r2SCAN gives ordered Ba0.5Sr0.5Pt5 (space group Pmmm) an unscreened Drude plasma frequency ħω_p of 4.54 eV, an unscreened plasma energy (minimum over polarisation directions) of 4.20 eV, a lowest bulk plasmon energy of 22.60 eV, a localised surface plasmon Q factor (−ε1/ε2) for 633 nm light of 0.31, a solar absorptivity of the opaque material of 34 % and a visible light transmission (VLT) through a 10 nm film of 20 %.

r2SCAN predicts that ScAsSe (space group I4/mmm) has an unscreened Drude plasma frequency ħω_p of 4.79 eV, an unscreened plasma energy (minimum over polarisation directions) of 0.55 eV, a lowest bulk plasmon energy of 18.79 eV, a solar absorptivity of the opaque material of 46 % and a width of the photon-energy range with hyperbolic dispersion of 0.79 eV.